First-principles data

cubic Ca-Mg-Pb compound CaMgPb₂ (space group Fm-3m, no. 225) by DFT (r2SCAN) -> magnetization M 0.00 μB per atom
cubic K₃SbS₄ (space group I-43m, no. 217) by DFT (r2SCAN) -> magnetization M 0.00 μB per atom